DFT results

At the r2SCAN+D3(BJ) level, NaAgBr2 in P4/mmm, tetragonal shows an average electron effective mass of 0.25 m0. At the LDA (VWN) level, LuScInN3 in I4mm, tetragonal shows an average electron effective mass of 0.23 m0. According to r²SCAN, GaAlN2 in P3m1 (+2% biaxial strain in the (11-20) plane) has an average electron effective mass of 0.23 m0. At the r²SCAN level, LiBa2CuAs2 in Pmma, orthorhombic shows an average electron effective mass of 0.46 m0. According to r²SCAN, BaCu2SnSe4 in Ama2, orthorhombic has an average electron effective mass of 0.21 m0. According to r2SCAN+D4, GaP has an average electron effective mass of 0.34 m0. When GaP (F-43m) is measured, the electron mass is 0.35 m_e (zincblende). At the PBEsol+D3(BJ) level, Ca2PI in R-3m, rhombohedral shows an average electron effective mass of 0.43 m0. According to PW91, CdTe ((001) plane strained biaxially by +2.4%) has an average electron effective mass of 0.06 m0. Experiment gives unstrained CdTe (zincblende, F-43m) an electron mass of 0.096 m_e (298 K). According to r2SCAN+rVV10, Ga4As3P in P-43m has an average electron effective mass of 0.09 m0. Experimentally, GaP0.25As0.75 (alloy, F-43m) has an electron mass of 0.15 m_e (5.7e+18 carriers per cm³, 300 K, n-type, reflectivity and Faraday rotation). According to LDA, CaMg2P2 in P-3m1, trigonal has an average electron effective mass of 0.39 m0. According to MS2, NaAsCO in R3m has an average electron effective mass of 0.66 m0. According to r²SCAN, Li6AgBiO6 in R-3m, rhombohedral has an average electron effective mass of 0.39 m0. At the GLLB-SC level, BaCdF4 in P4/mmm, tetragonal shows an average electron effective mass of 0.65 m0. According to BLYP, BaHgF2Cl2 in R-3m, rhombohedral has an average electron effective mass of 0.97 m0. At the PBEsol level, BeZnS2 in P3m1, trigonal (ε_[0001] = -1%, uniaxial) shows an average electron effective mass of 0.46 m0. At the PBEsol level, zinc-blende ZnSe in F-43m (+2.25% biaxial strain in the (001) plane) shows an average electron effective mass of 0.09 m0. In experiments on unstrained ZnSe (cubic, F-43m), the electron mass is 0.17 m_e. According to PBE, CsRbCl2 in P4/mmm (-1% biaxial strain in the (001) plane) has an average electron effective mass of 0.37 m0. At the mBJ level, Na2O in Fm-3m, cubic (under 15 GPa pressure) shows an average electron effective mass of 0.55 m0. According to PBEsol, Cs2AgBiCl6 double perovskite in Fm-3m (at 2 GPa) has an average electron effective mass of 0.37 m0. According to r²SCAN, CrSBr in Pmmn, orthorhombic has an average electron effective mass of 0.72 m0. According to GFN1-xTB (tight binding), B2NP in P3m1, trigonal has an average electron effective mass of 0.74 m0. According to r²SCAN, Sc3GaAl2N6 in Cm has an average electron effective mass of 1.09 m0. At the PBE level, CaCN2 in R-3m, rhombohedral ((0001) biaxial strain, ε_∥ = +1.6%, ε_⊥ = 0) shows an average electron effective mass of 0.63 m0. According to r²SCAN, Nowotny–Juza LiZnN has an average electron effective mass of 0.16 m0.